First-principles data

At the r²SCAN+rVV10 level, amorphous La0.59Si0.3Al0.11O1.65 (remark: a learned potential made the glass) shows a density ρ of 5.02 g/cm³.
According to r²SCAN, Mg8Rh2Ga (C2/m) has an elastic stiffness C11 of 108 GPa, an elastic stiffness C12 of 32.1 GPa, an elastic stiffness C13 of 33.0 GPa, an elastic stiffness C22 of 118 GPa, an elastic stiffness C23 of 41.9 GPa and an elastic stiffness C33 of 113 GPa.
According to HSE, Ra2LuAsO6 (Fm-3m, No. 225) has a calculated minimum direct band gap of 4.49 eV.
According to r²SCAN, amorphous Cu0.9Hf0.1 (remark: a learned potential made the glass; some cells are partly ordered) has a density ρ of 9.81 g/cm³.